Calculated properties

- CuAl2AsSe2 (space group I-4m2): HSE06 calculated min. direct gap 1.83 eV, crystal density 4.35 g/cm3, E_compound − E_competing phases 14 meV atom⁻¹
- LiO5PZr3 (space group P3m1): HSE06 net magnetic moment μ 0.00 μ_B/atom
- BrOSW (space group C2): a switching path (energies and Berry phases in r²SCAN+rVV10) ideal switching field 1.1 MV/cm
- InO3Sb (space group R3m): HSE06 calculated VBM–CBM gap 4.19 eV